compound; symmetry; functional; plasma frequency [eV]; rms Fermi velocity [×10⁵ m/s]; resistivity times mean free path [×10⁻¹⁶ Ω m²]; lowest plasma frequency [eV]; highest plasma frequency [eV]; resistivity times mean free path along best axis [×10⁻¹⁶ Ω m²]
tetragonal HfNbSi; P4/nmm; r2SCAN meta-GGA; 4.36; 5.63; 16.1; 3.19; 4.83; 13.9
TiP-type hafnium phosphide; -; r2SCAN meta-GGA; 3.30; 5.23; 26.0; 2.49; 3.64; 22.2